First-principles data

PdSeO4 (space group #15) was studied in HSE06+BSE, where its photon energy of the first optically allowed exciton resonance equals 2.872 eV.
C10H14O4Pt (space group #2) was studied in HSE06+BSE, where its photon energy of the first optically allowed exciton resonance equals 2.867 eV.
Within HSE06+BSE, the rubidium zinc cobalt hydride RbZnCoH6 (space group #149) is found to have a photon energy of the first optically allowed exciton resonance of 2.786 eV.
Within HSE06+BSE, FeC6Ge2N6 (space group #147) (at 2 GPa) (remark: doubtful: the cells may differ in a second way, such as a distortion that only some of them made, so their differences needn't come from the stated change) is found to have a photon energy of the first optically allowed exciton resonance of 4.316 eV and a refractive index at 589 nm including excitonic effects of 2.236.
CsCoC4O4 (space group #82) was studied in HSE06+BSE, where its photon energy of the first optically allowed exciton resonance equals 2.996 eV and its refractive index at 589 nm including excitonic effects equals 1.885.
PtSeSO8 (space group #8) (+1.6% biaxial strain in the (010) plane) was studied in HSE06+BSE, where its photon energy of the first optically allowed exciton resonance equals 2.805 eV.
CsPtO6I (space group P312) was studied in HSE06+BSE, where its photon energy of the first optically allowed exciton resonance equals 2.879 eV.